Simulation summary

## tetragonal B4NiPr (space group #139)
r²SCAN results
Pr 5d partial density of states at the Fermi level per eV per Pr atom: 0.45
Ni 3d partial density of states at the Fermi level per eV per Ni atom: 0.71
B 2p partial density of states at the Fermi level per eV per B atom: 0.15

## cubic Laves phase HfNi2
r²SCAN results
principal EFG component Vzz at the Hf site: 0.00 ×10²¹ V/m²
principal EFG component Vzz at the Ni site: -2.05 ×10²¹ V/m²
quadrupole asymmetry parameter for nickel: 0.00
Ni quadrupolar coupling constant CQ (absolute value): 8.04 MHz
position of the highest-frequency peak in the nickel NQR spectrum: 4.02 MHz

## cubic Cr2MgS4 (space group #227)
r2SCAN and PBEsol+U results
static dielectric constant: 11.3

## Cu3AsSeS3 (space group Cm)
GW (G0W0@HSE06) results
QP renormalization factor Z_VBM: 0.72
Z_CBM: 0.73

## triclinic C2H6N10O2 (space group #2), external pressure of 2 GPa
r2SCAN+D3(BJ) results
wavenumber of the lowest-lying optical phonon at the Brillouin zone centre (negative if imaginary): 68.25 cm-1

## tetragonal ordered ZnGe0.5Si0.5As2 (space group #82), temperature: 300, bands: hse06, carriers: electrons, doping: 19
r2SCAN's bands fitted to HSE06's (with spin-orbit coupling) results
HSE06 band gap of the underlying bands, including spin–orbit coupling: 1.35 eV

## Li2NiHfO4 (space group P4122)
r2SCAN+U results
largest local moment: 1.70 μ_B
spontaneous magnetization: 0.00 T
energy gain of the FM state over the most stable alternative spin configuration: -3 meV per magnetic atom

## YZrFeGe2 (space group C2/m)
r²SCAN results
Y-site bond length averaged over the 10 nearest neighbours: 2.975 Å